effective-mass theory with HSE06 parameters and dopant level gives silicon containing 3.5×10¹⁴ phosphorus atoms/cm³ (remark: the next with an even envelope) an energy gap to the next level of 7.24 meV.
VASP (r2SCAN) gives zinc-doped GaP (dopant concentration 1×10¹⁶/cm³, strain +0.6%) (remark: the next with an even envelope) an energy gap to the next level of 34.9 meV.